hexagonal CoCl (P6$_{3}$/mmc, no. 194) by r2SCAN+rVV10 → net magnetization 0.00 μB/atom
cubic Cs$_{3}$RbS (Pm-3m, no. 221) by r2SCAN+rVV10 → net magnetization 0.00 μB/atom
CsCuZn2Se3 (P2221) by HSE06 → net magnetization 0.00 μB/atom
double perovskite Ba$_{2}$NiWO$_{6}$ by r2SCAN+U → net magnetization 0.00 μB/atom
orthorhombic Co$_{2}$P (Pnma, no. 62) by r2SCAN+rVV10 → net magnetization 0.00 μB/atom
trigonal K$_{2}$Ag$_{3}$Cl (P321, no. 150) by vdW-DF3-opt2 → net magnetization 0.00 μB/atom
orthorhombic Na$_{2}$Mg$_{4}$Hg$_{5}$ (Ibam, no. 72) by r2SCAN → net magnetization 0.00 μB/atom
trigonal LaRhTe (P3m1, no. 156) by r2SCAN → net magnetization 0.00 μB/atom
trigonal K$_{2}$TlAc$_{3}$Se$_{6}$ (P-3m1, no. 164) by r2SCAN+rVV10 → net magnetization 0.00 μB/atom
tetragonal CdSn$_{5}$P$_{4}$ (I4/m, no. 87) by PBEsol → net magnetization 0.00 μB/atom
tetragonal CsKPb$_{2}$F$_{6}$ (I-42m, no. 121) by r2SCAN → net magnetization 0.00 μB/atom
triclinic Na$_{4}$VO$_{4}$ (P-1, no. 2) by r2SCAN → net magnetization 0.00 μB/atom
orthorhombic NaCaVO$_{4}$ (Cmcm, no. 63) by r2SCAN → net magnetization 0.00 μB/atom
orthorhombic SrCaAg (Pnma, no. 62) by r2SCAN → net magnetization 0.00 μB/atom
monoclinic SrPS$_{3}$ (P2$_{1}$/c, no. 14) by r2SCAN → net magnetization 0.00 μB/atom
trigonal Cs2CeF6 (P-3m1) by r2SCAN → net magnetization 0.00 μB/atom